Formula  Symmetry  System  Theory  Result  experimental value
Ce(AsO4)Br  C2/m  -  r2SCAN meta-GGA  distance to the next valence band 0.40 eV  -
SrAg2ZrF8  Pmmm, No. 47  -  r2SCAN meta-GGA  formation energy -3.10 eV/atom  -
Y3MgAlS7  P6_3, No. 173  -  r2SCAN meta-GGA  field gradient Vzz (Al) -0.25 ×10²¹ V/m²; field gradient's asymmetry (Al) 0.00; quadrupole coupling size (Al) 0.892 MHz; highest NQR line (Al) 0.268 MHz  -
Na2In2SiS6  Cc, No. 9  based on the r2SCAN crystal structure  r2SCANh  calculated least direct gap 3.48 eV  band gap = 3.27 eV (monoclinic)